First-principles data

We ran r2SCAN meta-GGA on OsBiSb (space group Pmn2_1) and found that its theoretical density is 12.56 g/cc, its average distance from each atom to its closest neighbor is 2.670 Å, its a is 3.300 Å, its length of lattice vector b is 6.094 Å, its lattice parameter c is 6.853 Å and its average Bi-site bond length (4 nearest neighbors) is 2.828 Å. When Sr4O2IBr3 (space group Cm) is calculated with WC (remark: doubtful), the harmonic mean of the directional hole effective masses is 1.742 m_e. We ran HSE06 hybrid DFT on Cs3TiCl7 (space group P4/mbm) and found that its computed band gap is 3.07 eV. When NiSi2(110)/Si(110) interface with Sc substituted for Ni (1.59 x 10^14 cm^-2) is calculated with r2SCAN meta-GGA (remark: another sort of site lies lower; a lone dopant may differ; an idealized interface; this method failed its lab check), the E(interstitial in Si interior) − E(main interface site) is 1.02 eV, the energy difference ΔE for Ni-site substitution in the first NiSi2 atomic layer, measured from the main interface site is 0.00 eV, the energy difference ΔE for Si-site substitution in the first NiSi2 atomic layer, measured from the main interface site is -1.78 eV, the energy difference ΔE (Si site in the bulk-like region of NiSi2 minus main interfacial site) is -1.20 eV and the energy difference ΔE (Ni site in the bulk-like region of NiSi2 minus main interfacial site) is 1.55 eV. When the point defect Sr_Yb in C14 YbOs2 (1 out of 12) is calculated with HSE06 hybrid DFT (remark: doubtful: the cell isn't fully relaxed), the N(E) within ~0.4 eV of E_F is 0.885 states/eV per atom. We ran r2SCAN meta-GGA on Zr6Ga3C2N (space group C2/m) and found that its zirconium 4d density of states at the Fermi energy per eV per zirconium atom is 0.34, its gallium 4s density of states at the Fermi energy per eV per gallium atom is 0.013, its gallium 4p density of states at the Fermi energy per eV per gallium atom is 0.13, its carbon 2p density of states at the Fermi energy per eV per carbon atom is 0.039 and its nitrogen 2p density of states at the Fermi energy per eV per nitrogen atom is 0.022. We ran r2SCAN meta-GGA on Ca9Pd (space group Cmcm) and found that its magnetization M is 0.00 μB per atom. We ran r2SCAN meta-GGA on LaPt2As2 (space group I4/mmm) and found that its density of states at the Fermi level is 0.49 per eV per atom. When AgCd2InS4 (space group I-42m) is calculated with r²SCAN+rVV10, the n-type DOS effective mass is 0.15 m_e, the effective density of states for electrons at room temperature is 1.4e+18 cm^-3, the energy separation to the next conduction band is 2.16 eV, the valence-band hole effective mass is 0.88 m_e, the density of states effective mass of holes is 0.97 m_e and the valence band effective density of states N_v at room temperature is 2.4e+19 cm^-3. When the 121Sb Mössbauer resonance in AuCdSb (space group F-43m) is calculated with r2SCAN meta-GGA, the Sb IS vs. InSb is -1.55 mm/s and the Sb Mössbauer quadrupole coupling constant e²qQ is 0.00 mm/s. When Al2In2PAsSb2 (space group Cm) (-1.5% uniaxial strain along [100]) is calculated with BEEF-vdW, the min. optical phonon freq. at Γ (imag. as negative) is 35.61 1/cm. We ran r²SCAN+rVV10 on Ba2Pd2Bi (space group Immm) and found that its stiffness coefficient c11 is 88.6 GPa, its stiffness coefficient c12 is 51.9 GPa, its stiffness coefficient c13 is 35.8 GPa, its stiffness coefficient c22 is 67.4 GPa, its stiffness coefficient c23 is 32.3 GPa and its stiffness coefficient c33 is 86.5 GPa. When PtAg2Zn3 (space group Cmmm) is calculated with r2SCAN meta-GGA, the platinum 5d density of states at the Fermi energy per eV per platinum atom is 0.25, the silver 4d density of states at the Fermi energy per eV per silver atom is 0.043 and the zinc 3d density of states at the Fermi energy per eV per zinc atom is 0.006. When antimony tribromide (space group P-1) is calculated with rVV10, the first-shell Br bond distance (max.) is 2.965 Å. We ran HSE06 hybrid DFT on CuAl2AsSe2 (space group I-4m2) and found that its computed band gap is 1.83 eV. When Ba3Ru8O24 (space group P2/m) is calculated with r2SCAN meta-GGA, the magnetization M is 0.00 μB per atom.